formula, space group, system, functional, result
Ca3 Mo1 O6, "R3̄, no. 148", -, "r2SCAN, harmonic", r2SCAN frequency of the lowest optical mode at Γ (negative values denote imaginary frequencies) 112 1/cm; r2SCAN wavenumber of the highest optical mode at Γ excluding the non-analytical term 778 1/cm; lowest r2SCAN phonon frequency at zone-boundary points q = G/2 (negative if imaginary) 79 1/cm; r2SCAN most negative phonon frequency (0 if no imaginary modes) 0 1/cm; highest lattice vibrational frequency from the r2SCAN meta-GGA 783 1/cm; r²SCAN mean phonon frequency 345 1/cm
Be1 Mg1 S2, "I4̄2d, no. 122", -, "r2SCAN, harmonic", r2SCAN frequency of the lowest optical mode at Γ (negative values denote imaginary frequencies) 156 1/cm; r2SCAN wavenumber of the highest optical mode at Γ excluding the non-analytical term 538 1/cm; lowest r2SCAN phonon frequency at zone-boundary points q = G/2 (negative if imaginary) 104 1/cm; r2SCAN most negative phonon frequency (0 if no imaginary modes) 0 1/cm; highest lattice vibrational frequency from the r2SCAN meta-GGA 590 1/cm; r²SCAN mean phonon frequency 316 1/cm
ScTi5N4, C2/m, -, "r2SCAN, harmonic", r2SCAN frequency of the lowest optical mode at Γ (negative values denote imaginary frequencies) 139 1/cm; r2SCAN wavenumber of the highest optical mode at Γ excluding the non-analytical term 668 1/cm; lowest r2SCAN phonon frequency at zone-boundary points q = G/2 (negative if imaginary) 48 1/cm; r2SCAN most negative phonon frequency (0 if no imaginary modes) 0 1/cm; highest lattice vibrational frequency from the r2SCAN meta-GGA 668 1/cm; r²SCAN mean phonon frequency 374 1/cm
La3 Lu5 Pd4, "P4/mmm, no. 123", element: La, "r2SCAN, harmonic", r2SCAN frequency of the lowest optical mode at Γ (negative values denote imaginary frequencies) 23 1/cm; r2SCAN wavenumber of the highest optical mode at Γ excluding the non-analytical term 140 1/cm; lowest r2SCAN phonon frequency at zone-boundary points q = G/2 (negative if imaginary) -7 1/cm; highest lattice vibrational frequency from the r2SCAN meta-GGA 140 1/cm